## (010)-oriented monoclinic MgSb2 surface [P21/m], 10.1 Å film
PBEsol results
workfunction: 3.96 eV

## YIn3, (111)-cut slab, about 10 Å thick, with Mg for the outermost In
WC results
workfunction: 2.98 eV

## (100)-oriented monoclinic HfZr2N3 surface [P21/m], 16.8 Å film
PBE results
workfunction: 3.76 eV

## (100)-oriented ThCr2Si2-type BaPd2As2 surface, 4.5 Å film
PBE results
workfunction: 3.41 eV

## (210)-oriented NaCl-type VH surface
r2SCAN results
workfunction: 3.71 eV

## HfNbSe4 [P2/m], sheet, 1 layer
PBE+D3(BJ) results
workfunction: 4.97 eV

## CoNiGeSi, (001)-cut slab, about 9 Å thick (on the ordered crystal's own axes), with Ru for the outermost Co
r2SCAN results
workfunction: 4.52 eV

## CuSe2 [Pnnm], (100) surface, 9.9 Å film
LDA results
workfunction: 5.05 eV